Simulation summary

We ran r2SCAN meta-GGA on lanthanum nickel borocarbide (I4/mmm) and found that its unit cell volume is 139.6 Å³ and its number of atoms in the cell is 12.
We ran r2SCAN meta-GGA on ordered Ti0.5Zr0.5Zn (P4/mmm) and found that its unit cell volume is 66.94 Å³, its number of atoms in the cell is 4 and its volume per atom is 16.73 Å³.
We ran r²SCAN+rVV10 on Y7C2NI12 (P-1) and found that its unit cell volume is 1510 Å³ and its number of atoms in the cell is 44.
We ran RPBE on TlAgSe2 (P-31m) and found that its unit cell volume (Z = 6) is 845.3 Å³.
When MgCu2GeSe4 (I-42m) is calculated with r2SCAN meta-GGA, the unit cell volume (Z = 2) is 361.8 Å³.
When KZrVF6 (F-43m) is calculated with r²SCAN+U, the unit cell volume (36 atoms) is 587.9 Å³.
We ran PET-OMat-S (machine-learned potential) on Mn2Fe3 (Immm) and found that its unit cell volume (Z = 2) is 111.9 Å³.
We ran r2SCAN meta-GGA on Ca3Zr2Ta2N8 (C2) and found that its unit cell volume is 405.3 Å³, its number of formula units Z is 2 and its volume per atom is 13.51 Å³.